Calculated properties

As measured, LiInTe2 (I-42d) has a band gap of 1.46 eV (chalcopyrite). With HSE06, we obtain for chalcopyrite LiInTe2 (I-42d) a calculated direct band gap of 2.26 eV and a calculated energy gap including spin-orbit interaction of 1.97 eV.
With HSE06, we obtain for orthorhombic MnVO3 (Cmcm, orthorhombic) a calculated direct band gap of 3.49 eV.
With HSE06, we obtain for Be2GeSiAs4 (Pc) a calculated direct band gap of 1.58 eV, a calculated energy gap including spin-orbit interaction of 0.96 eV, a density ρ of 4.51 g/cc and an energy above the convex hull of competing phases of 13 meV per atom.
With HSE06, we obtain for tetragonal CrF4 (I4_1md, tetragonal) a calculated direct band gap of 3.29 eV.
Calculations on rhombohedral Cs2HBr (R3m, rhombohedral) with HSE06 yield a calculated direct band gap of 4.02 eV and a calculated energy gap including spin-orbit interaction of 3.96 eV.
Calculations on trigonal TlAgICl (P3m1, trigonal) with HSE06 yield a calculated direct band gap of 3.14 eV, a calculated energy gap including spin-orbit interaction of 2.88 eV and a calculated Eg^dir (with SOC) of 2.89 eV.
Calculations on Ag2Pb3Br8 (C2/m) with r²SCAN+rVV10 yield a calculated direct band gap of 2.95 eV and a calculated energy gap including spin-orbit interaction of 2.39 eV.
Calculations on monoclinic C3H4CuN3S (P2_1/c, monoclinic) with HSE06 yield a calculated direct band gap of 3.87 eV and a calculated energy gap including spin-orbit interaction of 3.73 eV.